[PBEsol] Zr3GaC [Pm-3m]: lowest ω_opt(Γ) (< 0 if imaginary) = 120.0 cm⁻¹